| compound | space group | method | result | experiment |
|---|---|---|---|---|
| C4H12GaNO | P2_1/c | r2SCAN+rVV10 | energy above the ground-state hull 226 meV/atom; cohesive energy 3.87 eV/atom; ρ 1.63 g/cm³ | - |
| NbIrCsO6 | Imma | r2SCAN | energy above the ground-state hull 19 meV/atom; cohesive energy 5.32 eV/atom; ρ 6.14 g/cm³; DFT+SOC formation energy -1.855 eV/atom | - |
| Al2Mg2Se5 | P-3m1 | r2SCAN+rVV10 | energy above the ground-state hull 17 meV/atom; cohesive energy 3.94 eV/atom; ρ 3.97 g/cm³ | - |
| YLiI4 | P2/m | r2SCAN+rVV10 | energy above the ground-state hull 10 meV/atom; cohesive energy 3.49 eV/atom; ρ 4.53 g/cm³; DFT+SOC formation energy -1.510 eV/atom | - |
| NH4VO(PO4)·H2O | P2_1 | r2SCAN+U+rVV10 | energy above the ground-state hull 19 meV/atom; ρ 2.43 g/cm³ | - |
| LiTl2MnBr6 | P21/c | r2SCAN+U+rVV10 | energy above the ground-state hull 64 meV/atom; ρ 5.63 g/cm³; DFT+SOC formation energy -1.040 eV/atom | - |
| TaGd3O7 | P-1 | r2SCAN | energy above the ground-state hull 0.0 meV/atom; cohesive energy 7.26 eV/atom; ρ 8.39 g/cm³; DFT+SOC formation energy -3.629 eV/atom | - |
| LuH2Br | R-3m | r2SCAN+rVV10 | energy above the ground-state hull 0.0 meV/atom; cohesive energy 3.89 eV/atom; ρ 7.36 g/cm³ | - |
| C6H10Cl4CuN8 | P2_1/c | r2SCAN+rVV10 | energy above the ground-state hull 335 meV/atom; cohesive energy 4.15 eV/atom; ρ 2.07 g/cm³ | - |
| TiCsP2S8 | Cc | r2SCAN+rVV10 | energy above the ground-state hull 0.0 meV/atom; cohesive energy 3.95 eV/atom; ρ 2.58 g/cm³ | - |
| MoMg3N4 | Pmn2_1 | r2SCAN | energy above the ground-state hull 0.0 meV/atom; cohesive energy 4.74 eV/atom; ρ 3.65 g/cm³ | - |
| ScYO3 | R-3 | r2SCAN | energy above the ground-state hull 61 meV/atom; cohesive energy 7.14 eV/atom; ρ 4.63 g/cm³ | ScYO3 (perovskite, Pnma): density = 4.931 g/cm³ (from unit-cell volume) |
| CdKP | P4/nmm | r2SCAN+rVV10 | energy above the ground-state hull 0.0 meV/atom; cohesive energy 2.41 eV/atom; ρ 4.00 g/cm³ | - |
| PdCuAg2Br6 | P1 | r2SCAN+rVV10 | energy above the ground-state hull 47 meV/atom; cohesive energy 2.75 eV/atom; ρ 5.58 g/cm³ | - |
| TlMnB2O6 | P-1 | r2SCAN+U | energy above the ground-state hull 19 meV/atom; ρ 6.06 g/cm³; DFT+SOC formation energy -2.061 eV/atom | - |
| TaCu2RbTe4 | Ama2 | r2SCAN+rVV10 | energy above the ground-state hull 0.0 meV/atom; cohesive energy 3.96 eV/atom; ρ 6.08 g/cm³; DFT+SOC formation energy -0.523 eV/atom | - |